Crystal & Symmetry & Functional & Result \\
\hline
Sc$_{4}$In$_{3}$Al & P4/mmm & LDA & volume of the unit cell 160.9 Å³; number of formula units Z 1 \\
Be12SiB6 & Cm & r2SCAN & volume of the conventional unit cell (38 atoms) 299.8 Å³ \\
MgCdSi$_{2}$As$_{4}$ & I-4 & r²SCAN+rVV10 & conventional cell volume 374.6 Å³; number of formula units Z 2 \\
tetragonal Ga$_{2}$HfTi & P4/mmm, tetragonal & LDA & volume of the unit cell 63.72 Å³; number of formula units Z 1 \\
Au2GeSe3 & P31m & PBEsol & cell volume V (Z = 2) 305.5 Å³; volume per atom 25.46 Å³ \\
Ni3Sn2Bi2 & C2/m & PBEsol & unit-cell volume 264.9 Å³; number of formula units Z 2 \\
MgTl$_{2}$HfTe$_{4}$ & P4$_{2}$/mcm & r2SCAN & unit cell volume (16 atoms) 525.9 Å³ \\
Pb$_{2}$ZrSnO$_{6}$ & Fm-3m & SevenNet-0 (machine-learned potential) & cell volume V (Z = 4) 576.5 Å³; volume per atom 14.41 Å³ \\
PbSiO$_{3}$ & Pm-3m & rMS-RPBEl & cell volume V (Z = 1) 52.20 Å³ \\
BaCuSi & P-6m2 & PBEsol & conventional cell volume 72.34 Å³; number of formula units Z 1 \\
ordered AlAs$_{0.5}$P$_{0.5}$ & P-4m2 & PET-OMat-S (machine-learned potential) & cell volume V (4 atoms) 88.62 Å³ \\
Ti$_{2}$PtAl & P3m1 & r²SCAN+SOC & unit-cell volume (Z = 1) 64.07 Å³ \\
CNb$_{2}$ & P-3m1 & PBE & volume of the conventional unit cell (3 atoms) 42.34 Å³ \\
HfZr2Pt4Sb4 & I-42m & PET-OMAD-S (machine-learned potential) & volume of the unit cell 500.0 Å³; number of formula units Z 2 \\
ScInN2 & P4/nmm & r2SCAN & volume of the conventional unit cell (8 atoms) 96.72 Å³ \\
BaSr2CoO5 & I4/mcm & HSE06 & unit-cell volume 554.4 Å³; number of formula units Z 4 \\
rhombohedral BaTe$_{2}$Y & R$\bar{3}$m, rhombohedral & MACE-MPA-0 (machine-learned potential) & volume of the unit cell (hexagonal axes) 425.4 Å³; number of atoms in the cell 12; volume per atom 35.45 Å³ \\
Bi$_{4}$S$_{4}$I$_{3}$Cl & P3m1 & r²SCAN+D3(BJ) & volume of the conventional unit cell (12 atoms) 385.3 Å³; volume per atom 32.11 Å³ \\
cubic CdSe & F-43m & PBEsol & cell volume 225.0 Å³; number of formula units Z 4 \\
Sr8SbAs5 & I-4 & r²SCAN+rVV10 & cell volume 858.5 Å³; number of formula units Z 2; volume per atom 30.66 Å³ \\
VSiC$_{2}$ & P6$_{3}$mc & PBEsol & conventional cell volume 86.39 Å³; number of atoms in the cell 8; volume per atom 10.80 Å³ \\
AgBiO3 & C2/m & GAM & unit cell volume 332.8 Å³; number of formula units Z 4 \\
Cr2Rh5 & C2/c & r2SCAN & cell volume V 365.8 Å³; number of atoms in the cell 28 \\
RuIr$_{2}$ & P-3m1 & PBEsol & cell volume V (Z = 1) 41.44 Å³ \\